Crystal	Symmetry	Functional	Result
CdCl3IRb2	Immm	PET-MAD-S 1.6 (machine-learned potential)	volume of the conventional unit cell 508.7 Å³; number of formula units Z 2
Hg3Sr	P6_3/mmc	PBE	volume of the conventional unit cell 226.5 Å³; number of atoms in the cell 8
Rb2CaH2Cl2	P4/mmm	LDA	volume of the conventional unit cell (Z = 1) 178.0 Å³
As2S2Te	P2_1/c	r2SCAN+rVV10	volume of the conventional unit cell 532.6 Å³; number of atoms in the cell 20
CuFeSb	P4/nmm	PBEsol	volume of the conventional unit cell 91.88 Å³; number of atoms in the cell 6
GeMg2O6Si	R3	MACE-MPA-0 (machine-learned potential)	volume of the conventional unit cell (hexagonal axes) 286.5 Å³; number of formula units Z 3
As2BGa	R3m	BEEF-vdW	volume of the conventional unit cell (hexagonal axes) 453.2 Å³; number of atoms in the cell 24
InNHF	P212121	HSE06+D3	volume of the conventional unit cell 176.3 Å³; number of formula units Z 4; volume per atom 11.02 Å³
As2CuMn3	Pnma	PBE	volume of the conventional unit cell (Z = 4) 329.3 Å³
In2PSb	P-4m2	PET-MAD-S 1.6 (machine-learned potential)	volume of the conventional unit cell 120.2 Å³; number of formula units Z 1; volume per atom 30.06 Å³
BN	F-43m	PBE0	volume of the conventional unit cell 46.56 Å³; number of formula units Z 4
AuBa5Zn4	P4/mmm	HSE06	volume of the conventional unit cell (Z = 1) 345.5 Å³; volume per atom 34.55 Å³